Crystal  Space group  Method  Result
TiGeO4  P21/c  rigid-ion Morse (force field)  cell volume (Z = 2) 119.1 Å³
RbNpO2(CO3)  Pmn21  r2SCAN+U  cell volume V 284.5 Å³; number of atoms in the cell 16; volume per atom 17.78 Å³
Tl2Pb4La4Ti5O21  P4/m  r²SCAN  conventional cell volume 545.0 Å³; number of atoms in the cell 36
MgIr5  R32  r²SCAN  unit cell volume (hexagonal axes) 258.3 Å³; number of formula units Z 3
MoZr3N4  P-6m2  LDA  unit cell volume 88.45 Å³; number of atoms in the cell 8
diamond-cubic Ge  Fd-3m  Tersoff (force field)  unit cell volume (8 atoms) 181.0 Å³
gamma-LiV2O5  -  r2SCAN+U  cell volume V (Z = 4) 370.2 Å³
double perovskite Cs2AgInF6  Fm-3m  r²SCAN  conventional cell volume (Z = 4) 742.4 Å³; volume per atom 18.56 Å³
HgCdS4  P21/c  r2SCAN+rVV10  cell volume (12 atoms) 256.9 Å³; volume per atom 21.41 Å³
Li  Im-3m  rev-vdW-DF2  unit cell volume (2 atoms) 40.81 Å³
NaSrBO3  P21/c  r²SCAN  cell volume V 291.4 Å³; number of atoms in the cell 24
MnRhTe  F-43m  r²SCAN  unit cell volume (12 atoms) 231.1 Å³
HgZn3S2Se2  Pmm2  PET-OMat-S (machine-learned potential)  unit cell volume 187.7 Å³; number of formula units Z 1; volume per atom 23.46 Å³
AgBiP2O7  P21/c  r²SCAN  volume of the conventional unit cell (44 atoms) 590.5 Å³
Al3PAsSb  Imm2  PBEsol  unit cell volume (12 atoms) 287.0 Å³; volume per atom 23.92 Å³
W2Se3Te  Pmc21  PET-OMat-S+D3(BJ) (machine-learned potential)  volume of the unit cell 255.2 Å³; number of formula units Z 2
layered LiTiO2  -  PBEsol  conventional cell volume (hexagonal axes, Z = 3) 106.1 Å³; volume per atom 8.838 Å³
CsCl-type VRu  -  PET-OMat-S (machine-learned potential)  volume of the unit cell (2 atoms) 27.16 Å³
MoCu3RuNi3  Pmm2  PBEsol  cell volume 94.62 Å³; number of atoms in the cell 8; volume per atom 11.83 Å³
Pr2CuFeO6  P21/c  r2SCAN+U  unit cell volume 234.6 Å³; number of atoms in the cell 20; volume per atom 11.73 Å³
Ta2W2O11  R-3m  rVV10  cell volume (hexagonal axes, 45 atoms) 713.8 Å³
Ga2Al4O9  P-3c1  r²SCAN  unit cell volume 266.1 Å³; number of atoms in the cell 30
Cd3HgSeTe3  P3m1  PET-OMat-S (machine-learned potential)  volume of the unit cell 278.7 Å³; number of formula units Z 1
CSi2  P-3m1  LDA  unit-cell volume 86.89 Å³; number of atoms in the cell 6